| Crystal | Symmetry | System | Theory | Remark | Result |
|---|---|---|---|---|---|
| Eu4OSb2 | I4/mmm, tetragonal | - | optB86b-vdW+U | - | magnetic moment 4.00 μB per atom |
| Ba2BiOSbSr2 | I4mm, tetragonal | - | r2SCAN+rVV10 | - | modulus of rigidity 26.3 GPa; elastic modulus 64.9 GPa; Poisson ratio 0.23; theoretical density 5.69 g/cm^3; modulus of hydrostatic compression 40.4 GPa; universal anisotropy factor AU 0.37 |
| BaO6PuSr | P312, trigonal | - | r2SCAN+SOC | - | valence-band spin splitting 99 meV; valence-band spin-splitting coefficient α 0.27 eV Å; conduction-band spin splitting 15 meV |
| AgBiIn | R3m, rhombohedral | on the lattice of AgInSb | DFT-LDA | - | density of states N(E) averaged over approximately EF ± 0.2 eV 0.368 states/eV per atom; average Fermi velocity 10.57 10⁵ m/s |
| Zr4SbN2S | P-6m2 | - | r2SCAN meta-GGA | - | N quadrupolar coupling constant CQ (absolute value) 0.042 MHz; highest zero-field quadrupole resonance frequency of the N nuclei 0.032 MHz; principal EFG component Vzz at the S site 2.70 ×10²¹ V/m²; quadrupole asymmetry parameter for sulfur 0.00; S quadrupolar coupling constant CQ (absolute value) 4.53 MHz; highest zero-field quadrupole resonance frequency of the S nuclei 2.26 MHz |
| BaNiHfS3 | P21/m | - | r2SCAN meta-GGA | - | average QTAIM charge of Ba 1.42 e; average QTAIM charge of Ni 0.23 e; average QTAIM charge of Hf 2.08 e; average QTAIM charge of S -1.25 e |
| niggliite (PtSn) | - | - | phonons alone in r2SCAN, at 300 K | - | electron λ_mfp (300 K, r2SCAN) 14.4 nm |
| NiPt2Rb2S4 | Fmmm, orthorhombic | - | r2SCAN+rVV10 | - | Ni quadrupolar coupling constant CQ (absolute value) 51.2 MHz; highest zero-field quadrupole resonance frequency of the Ni nuclei 25.9 MHz; principal EFG component Vzz at the S site 4.27 ×10²¹ V/m²; quadrupole asymmetry parameter for sulfur 0.96; S quadrupolar coupling constant CQ (absolute value) 7.17 MHz; highest zero-field quadrupole resonance frequency of the S nuclei 4.09 MHz |
| RhSe2Ta6 | I4/mmm, tetragonal | - | rev-vdW-DF2 | - | average volume per atom 18.2 Å³/atom |
| FrS2Sc | P6_3/mmc, hexagonal | - | DFT (PBEsol) | - | ΔHf -1.71 eV atom⁻¹ |
| Bi2CsCuS4 | Cmcm, orthorhombic | - | r2SCAN meta-GGA | - | ΔHf -0.67 eV atom⁻¹ |
| cubic ScAl3(111) deposited on cubic BaTe(100) | - | - | r2SCAN+rVV10 | this method failed a lab check: work of separation | interface separation energy 0.787 J m-2 |
| Pt3SnSr3 | Cmcm, orthorhombic | - | r2SCAN meta-GGA | - | unscreened Drude plasma frequency ħω_p 3.17 eV; minimum unscreened plasma energy over polarizations 1.90 eV; energy of the lowest-lying plasmon 11.13 eV; −ε1/ε2 at 633 nm 0.08; αs (opaque sample) 47 %; visible transmittance T_vis at a film thickness of 10 nm 41 % |
| RhZn3Zr4 | P4/mmm, tetragonal | - | r2SCAN meta-GGA | - | optical dielectric constant (real part, 633 nm) -1.4; imaginary permittivity ε″ at 633 nm 24 |
| Mg2PaOsO8 | Cmmm | - | r2SCAN meta-GGA | - | magnitude of the Os spin magnetic moment with spin-orbit coupling 0.34 μB |
| Ag4Al2GdY5 | I4/mmm, tetragonal | - | SevenNet-0 (machine-learned potential) | - | transverse sound velocity vt of the polycrystalline aggregate 1.575 km s⁻¹; Debye temperature from elastic constants 182.9 K |
| Ba2Pt4AuGe3 | P-4m2 | - | r2SCAN meta-GGA | - | principal EFG component Vzz at the Ba site -1.24 ×10²¹ V/m²; quadrupole asymmetry parameter for barium 0.69; Ba quadrupolar coupling constant CQ (absolute value) 7.10 MHz; highest zero-field quadrupole resonance frequency of the Ba nuclei 3.82 MHz |
| O5Ta2 | Cmmm, orthorhombic | -1% biaxial strain in the (001) plane | DFT (PBEsol) | without LO-TO splitting | highest-frequency Γ mode without LO–TO splitting 901 1/cm |
| skutterudite IrAs3(110)/orthorhombic BaSiO3(001) heterointerface | - | - | r2SCAN+rVV10 with HSE06 band edges | - | valence band offset of IrAs3 with respect to BaSiO3 3.69 eV; conduction band offset of IrAs3 with respect to BaSiO3 -2.04 eV |
| GeSSc2 | R-3m, rhombohedral | - | r2SCAN meta-GGA | - | optical dielectric constant (real part, 633 nm) 4.6; imaginary permittivity ε″ at 633 nm 14 |
| CrGaO6Pt | P4_2nm, tetragonal | - | r2SCAN meta-GGA | - | total DOS at the Fermi energy calculated with SOC 0.10 per eV per atom |
| Bi3AsS3 | R3m | - | r2SCAN meta-GGA | without spin-orbit coupling | computed electronic band gap 0.00 eV |
| C10H6AgNO2 | C2/c | - | r2SCAN+rVV10 | - | dE_g/dP -78.2 meV/GPa; computed volume deformation potential of the band gap aV 1.36 eV; computed dE_g^dir/d ln V 1.52 eV; modulus of hydrostatic compression 17.3 GPa |
| Ge2Ni3Zr | P6_3/mmc, hexagonal | - | DFT-LDA | doubtful: it includes the strain energy of another functional's geometry | ΔHf -0.59 eV atom⁻¹ |
| V/CdS(0001) stack | - | - | r2SCAN with HSE06 band edges | this method failed a lab check: a barrier's change between two contacts on one III–V crystal; this method failed a lab check: a barrier's change between two nitrides or other such compounds on Si or Ge | barrier height ΦBn -0.00794 eV; barrier height ΦBp 2.17 eV |
| bixbyite In2O3 | Ia-3 | Al on In's site next to C on O's site | r2SCAN meta-GGA | - | E_bind for Al_In^{×} + C_O^{••} → (Al_In-C_O)^{••} (isolated defects minus complex) 0.80 eV |
| CSe3Th4(01-18) slab | R-3m, rhombohedral | - | r2SCAN meta-GGA | - | E_surf 0.84 J m-2 |
| CeCoCr2O8 | Cm, monoclinic | - | r2SCAN+U | - | depth of the other spin channel's band edge below the valence band maximum 0.16 eV; spin splitting between the conduction band edges 0.11 eV |
| ordered Sr0.25Ca0.75Ge | Cm, monoclinic | -1% uniaxial strain along [100] | HSE12s | - | average volume per atom 25.9 Å³/atom |
| LiMgO4V | Cmcm, orthorhombic | - | r2SCAN+rVV10 | - | magnetic moment 0.00 μB per atom |
| ZrRhSb | F-43m | - | r2SCAN meta-GGA | - | band center of the strongest IR absorption 207 1/cm; integrated intensity of the strongest infrared absorption band 948 km/mol; infrared intensity sum 1024 km/mol; highest polar LO phonon frequency 246 1/cm |
| BrCl2Gd | C2/m, monoclinic | - | r2SCAN+rVV10 | - | largest sphere-integrated spin magnetisation 6.95 μB |